r²SCAN+SOC run on Zn2GeS4 [I-42m, No. 121], hole-type charge carriers finished: thermoelectric power (TEP) at 300 K with doping of 1e+18 per cubic centimetre = 672 uV/K, thermoelectric power (TEP) at 300 K with doping of 1e+19 per cubic centimetre = 475 uV/K, thermoelectric power (TEP) at 300 K with doping of 1e+20 per cubic centimetre = 285 uV/K, thermoelectric power (TEP) at 300 K with doping of 1e+21 per cubic centimetre = 125 uV/K
r²SCAN+SOC run on BaHfN2 [P4/nmm, No. 129], hole-type charge carriers finished: thermoelectric power (TEP) at 300 K with doping of 1e+18 per cubic centimetre = 540 uV/K, thermoelectric power (TEP) at 300 K with doping of 1e+19 per cubic centimetre = 349 uV/K, thermoelectric power (TEP) at 300 K with doping of 1e+20 per cubic centimetre = 198 uV/K, thermoelectric power (TEP) at 300 K with doping of 1e+21 per cubic centimetre = 84 uV/K
r²SCAN+U+SOC run on layered LiCoO2 [R-3m], electrons finished: thermoelectric power (TEP) at 300 K with doping of 1e+18 per cubic centimetre = -727 uV/K, thermoelectric power (TEP) at 300 K with doping of 1e+19 per cubic centimetre = -529 uV/K, thermoelectric power (TEP) at 300 K with doping of 1e+20 per cubic centimetre = -333 uV/K, thermoelectric power (TEP) at 300 K with doping of 1e+21 per cubic centimetre = -153 uV/K
HSE06+SOC run on Bi2ZnTiO6 [Cm, No. 8], electron transport finished: thermoelectric power (TEP) at 300 K with doping of 1e+18 per cubic centimetre = -404 uV/K, thermoelectric power (TEP) at 300 K with doping of 1e+19 per cubic centimetre = -211 uV/K, thermoelectric power (TEP) at 300 K with doping of 1e+20 per cubic centimetre = -65 uV/K
HSE06+SOC run on In6WO12 [R-3, No. 148], hole-type charge carriers (remark: The holes are so heavy that they may hop rather than move in bands, which the calculation assumes) finished: thermoelectric power (TEP) at 300 K with doping of 1e+18 per cubic centimetre = 785 uV/K, thermoelectric power (TEP) at 300 K with doping of 1e+19 per cubic centimetre = 587 uV/K, thermoelectric power (TEP) at 300 K with doping of 1e+20 per cubic centimetre = 389 uV/K, thermoelectric power (TEP) at 300 K with doping of 1e+21 per cubic centimetre = 197 uV/K
HSE06+SOC run on Ag2Mg2TeO6 [C2/m, No. 12], hole-type charge carriers finished: thermoelectric power (TEP) at 300 K with doping of 1e+18 per cubic centimetre = 588 uV/K, thermoelectric power (TEP) at 300 K with doping of 1e+19 per cubic centimetre = 391 uV/K, thermoelectric power (TEP) at 300 K with doping of 1e+20 per cubic centimetre = 200 uV/K, thermoelectric power (TEP) at 300 K with doping of 1e+21 per cubic centimetre = 58 uV/K
r²SCAN+SOC run on La2Zr2O5Se2 [I4/mmm, No. 139], electron transport finished: thermoelectric power (TEP) at 300 K with doping of 1e+18 per cubic centimetre = -581 uV/K, thermoelectric power (TEP) at 300 K with doping of 1e+19 per cubic centimetre = -383 uV/K, thermoelectric power (TEP) at 300 K with doping of 1e+20 per cubic centimetre = -191 uV/K, thermoelectric power (TEP) at 300 K with doping of 1e+21 per cubic centimetre = -38 uV/K
HSE06+SOC run on BaTiSe3 [P63/mmc], electrons finished: thermoelectric power (TEP) at 300 K with doping of 1e+18 per cubic centimetre = -60 uV/K, thermoelectric power (TEP) at 300 K with doping of 1e+19 per cubic centimetre = -81 uV/K, thermoelectric power (TEP) at 300 K with doping of 1e+20 per cubic centimetre = -141 uV/K, thermoelectric power (TEP) at 300 K with doping of 1e+21 per cubic centimetre = -25 uV/K
HSE06+SOC run on SrB2S4 [R-3, No. 148], hole-type charge carriers finished: thermoelectric power (TEP) at 300 K with doping of 1e+18 per cubic centimetre = 690 uV/K, thermoelectric power (TEP) at 300 K with doping of 1e+19 per cubic centimetre = 492 uV/K, thermoelectric power (TEP) at 300 K with doping of 1e+20 per cubic centimetre = 295 uV/K, thermoelectric power (TEP) at 300 K with doping of 1e+21 per cubic centimetre = 116 uV/K
r²SCAN+SOC run on BaAsS3 [P21/c], electrons finished: thermoelectric power (TEP) at 300 K with doping of 1e+18 per cubic centimetre = -694 uV/K, thermoelectric power (TEP) at 300 K with doping of 1e+19 per cubic centimetre = -496 uV/K, thermoelectric power (TEP) at 300 K with doping of 1e+20 per cubic centimetre = -299 uV/K, thermoelectric power (TEP) at 300 K with doping of 1e+21 per cubic centimetre = -112 uV/K
r²SCAN+SOC run on Pt3Bi2Se2 [I2_13, No. 199], electron transport (remark: The undoped crystal's own electrons and holes change the coefficient by 10 μV/K or more up to 10²¹ per cm³ at 300 K, up to 10²¹ at 600 K and up to 10²¹ at 900 K, and the second set's often at heavier doping and lower temperature too. Those values hang on the overlap, and on giving electrons and holes the same relaxation time. r2SCAN can close a real gap. HSE06 gives these bands no gap) finished: thermoelectric power (TEP) at 300 K with doping of 1e+18 per cubic centimetre = -7 uV/K, thermoelectric power (TEP) at 300 K with doping of 1e+19 per cubic centimetre = -7 uV/K, thermoelectric power (TEP) at 300 K with doping of 1e+20 per cubic centimetre = -7 uV/K, thermoelectric power (TEP) at 300 K with doping of 1e+21 per cubic centimetre = -3 uV/K
HSE06+SOC run on TiS2 [P6_3mc, No. 186], electron transport finished: thermoelectric power (TEP) at 300 K with doping of 1e+18 per cubic centimetre = -690 uV/K, thermoelectric power (TEP) at 300 K with doping of 1e+19 per cubic centimetre = -492 uV/K, thermoelectric power (TEP) at 300 K with doping of 1e+20 per cubic centimetre = -294 uV/K, thermoelectric power (TEP) at 300 K with doping of 1e+21 per cubic centimetre = -105 uV/K